Simulation summary

| compound | symmetry | functional | highest Γ-point phonon frequency of the simulation cell [1/cm] |
|---|---|---|---|
| Cs2PbGeIBr5 | #107 | DFT (PBEsol) | 159.9 |